Computed values

Ag2ZnGeSe2Te2 (space group C2) was studied in r2SCAN+SOC, where its calculated band gap equals 0.00 eV.
PdCu14As (space group Amm2) was studied in r²SCAN, where its calculated band gap equals 0.00 eV.
Within HSE, BaAg2GeS4 (space group I-42m) is found to have a calculated band gap of 1.67 eV. In the lab, BaAg2GeS4 (I-42m) shows a band gap of 2.02 eV (tetragonal).
C30H28N4 (space group P-1) was studied in HSE, where its calculated band gap equals 3.95 eV.